According to PET-OMat-S (machine-learned potential), BeOsGe (I4mm, #107) has a single-crystal elastic constant C44 of 166.0 GPa, a Poisson's ratio (Voigt–Reuss–Hill average) of 0.227, a longitudinal wave velocity of the polycrystalline aggregate of 5.694 km s⁻¹, a transverse sound velocity v<sub>t</sub> of the polycrystalline aggregate of 3.382 km s⁻¹ and a Debye characteristic temperature from elastic data of 482.6 K.
According to r2SCAN meta-GGA, CaBe2Ge2-type YIr<sub>2</sub>Si<sub>2</sub> has an average phonon frequency of the Y atoms of 132 cm^-1, an average phonon frequency of the Ir atoms of 130 cm^-1 and an average phonon frequency of the Si atoms of 328 cm^-1.
According to r2SCAN meta-GGA, the (100) surface of Mn<sub>3</sub>Ta<sub>2</sub>S<sub>8</sub> (Pbam, #55) (S termination above Mn, S, S, Ta and S) has a work function Φ of 5.05 eV.
According to r2SCAN meta-GGA, MgAg<sub>12</sub>Al<sub>3</sub> (P4/mmm, #123) has an absorptive part of the interband relative permittivity at 0.5 eV of 85, an absorptive part of the interband relative permittivity at 0.75 eV of 27, an absorptive part of the interband relative permittivity at 1 eV of 9.6, an absorptive part of the interband relative permittivity at 1.25 eV of 5.0, an absorptive part of the interband relative permittivity at 1.5 eV of 4.0 and an absorptive part of the interband relative permittivity at 2 eV of 8.1.
At the DFT-LDA level, ordered Sn<sub>0.25</sub>Si<sub>0.75</sub>O<sub>2</sub> (Pmmm, #47) shows a softest optical mode frequency at q = 0 (negative if unstable) of 133.9 cm^-1.
According to r2SCAN+rVV10, Ca(NH<sub>3</sub>)<sub>2</sub>Br<sub>2</sub> (C2/m, #12) has an average volume per atom of 15.3 A^3/atom.
According to r2SCAN meta-GGA, WAlB<sub>4</sub> (Immm, #71) has an absorptive part of the interband relative permittivity at 3 eV of 12 and an absorptive part of the interband relative permittivity at 5 eV of 13.
According to r2SCAN with HSE06 band edges, Nb<sub>Ti</sub> in TiSi<sub>2</sub>O<sub>6</sub> (C2/c, #15) has a 300 K emission peak width (FWHM) for capture of a VBM hole by the 0 charge state of 0.72 eV.
According to r2SCAN meta-GGA, La<sub>2</sub>FeB<sub>10</sub> (Pbam, #55) has an average volume per atom of 10.5 A^3/atom.
At the r2SCAN+rVV10 level, Fm-3m Xe(100) on P-3m1 CaMg2N2(0001) shows an ideal work of separation (W<sub>sep</sub>) of 0.157 J/m², a shortest interatomic distance across the interface of 3.50 Å and an interfacial dipole energy of -0.469 eV.
At the r2SCAN+rVV10 level, K7P3 (P63/mmc) shows a volumetric mass density of 1.92 g/cm3, a decomposition energy ΔE<sub>d</sub> (compound minus competing phases) of 20 meV atom⁻¹ and a crystal binding energy relative to isolated atoms of 2.11 eV/atom.
At the r2SCAN+rVV10 with HSE06 band edges level, H<sub>i</sub> in SbOF<sub>3</sub> (P-1, #2) (host decomposition products as atomic reservoirs) shows a formation energy at the VBM for charge state +1 of -2.38 eV, a formation energy at the VBM for charge state 0 of 1.61 eV and a formation energy at the VBM for charge state -1 of 5.04 eV.
At the r2SCAN meta-GGA level, In<sub>2</sub>Al<sub>3</sub>As<sub>4</sub>P (R3m, #160) (remark: without LO-TO splitting) shows an ω<sub>max</sub>(Γ) of 395 cm^-1.
At the r2SCAN meta-GGA level, Zr<sub>2</sub>TcPd (Fm-3m, #225) shows a zirconium 4d occupation number per atom of 2.9, an occupied Zr 4d band centre relative to E<sub>F</sub> of -2.57 eV, a technetium 4d occupation number per atom of 6.3, an occupied Tc 4d band centre relative to E<sub>F</sub> of -2.04 eV, a palladium 4d occupation number per atom of 9.2 and an occupied Pd 4d band centre relative to E<sub>F</sub> of -4.07 eV.
According to r2SCAN+rVV10, K<sub>2</sub>Sc<sub>2</sub>SnSe<sub>6</sub> (C2/m, #12) has a selenium 4p occupation number per atom of 4.8 and a mean energy of the filled selenium 4p states measured from the valence band edge of -1.84 eV.
According to r2SCAN shifted to the HSE06 gap, CuV<sub>2</sub>Te<sub>2</sub>O<sub>10</sub> (P-1, #2) has an index of refraction at 589 nm along a principal axis tilted 33° from a of 2.31, a 589 nm refractive index along an indicatrix axis inclined at 57° to b of 2.43 and a principal refractive index at 589 nm (axis inclined 46° to c) of 2.59.
According to r2SCAN+rVV10, C9H18N4O6 (P1) has a Pugh ratio (K/G) of 2.34, a longitudinal speed of sound of 4.73 km s⁻¹, a transverse speed of sound of 2.47 km s⁻¹, a mean sound velocity v<sub>m</sub> of 2.76 km s⁻¹, a Debye temperature T<sub>D</sub> of 406 K and a κ<sub>L</sub>,min of 1.3 W m⁻¹ K⁻¹.
According to r2SCAN meta-GGA, Cs<sub>2</sub>Rb<sub>3</sub>KTa<sub>2</sub>O<sub>8</sub> (R3, #146) has an average volume per atom of 23.8 A^3/atom.
At the r2SCAN + spin-orbit coupling level, shandite-type Co<sub>3</sub>InSnS<sub>2</sub> (remark: The undoped crystal's own electrons and holes change the coefficient by 10 μV/K or more up to 10¹⁹ per cm³ at 300 K, up to 10²⁰ at 600 K and up to 10²¹ at 900 K, and the second set's often at heavier doping and lower temperature too. Those values hang on the gap, and on giving electrons and holes the same relaxation time. r2SCAN usually makes a gap too narrow. HSE06 gives these bands a gap of 0.62 eV) shows a Seebeck coefficient at zero doping and T = 300 K of 142 μV K⁻¹, a Seebeck coefficient at zero doping and T = 600 K of 70 μV K⁻¹ and a Seebeck coefficient at zero doping and T = 900 K of 33 μV K⁻¹.
At the r2SCAN meta-GGA level, MnFePtAl (F-43m, #216) shows a partial DOS of Mn 3d states at E<sub>F</sub> per eV and Mn atom of 0.30, a partial DOS of Fe 3d states at E<sub>F</sub> per eV and Fe atom of 0.61, a partial DOS of Pt 5d states at E<sub>F</sub> per eV and Pt atom of 0.15 and a partial DOS of Al 3p states at E<sub>F</sub> per eV and Al atom of 0.23.
At the r2SCAN meta-GGA level, NaGe3P3 (Pmc21) shows an elastic constant C<sub>11</sub> of 133 GPa, an elastic constant C<sub>12</sub> of 9.4 GPa, an elastic constant C<sub>13</sub> of 18.3 GPa, an elastic constant C<sub>22</sub> of 44.0 GPa, an elastic constant C<sub>23</sub> of 18.8 GPa and an elastic constant C<sub>33</sub> of 51.8 GPa.
At the r2SCAN+U level, Na<sub>3</sub>Mn<sub>3</sub>GeO<sub>8</sub> (C2/m, #12) shows an electron effective mass along [010] of 0.91 m0, an electron effective mass at 8° from the c axis of 2.7 m0 and an electron mass in a direction 8° away from the perpendicular to the b–c plane of 12 m0.
According to r2SCAN+rVV10, LiTlUSe<sub>3</sub> (Cmcm, #63) has a m<sub>h</sub>* (∥ c) of 3.6 m0, a m<sub>h</sub>* along a of 4.1 m0 and a hole mass along the b-axis of 6.8 m0.
At the r2SCAN meta-GGA level, ordered Mg<sub>0.5</sub>Hg<sub>0.5</sub>F<sub>2</sub> (P2<sub>1</sub>/c, #14) shows a formation energy from the elements of -2.69 eV/atom.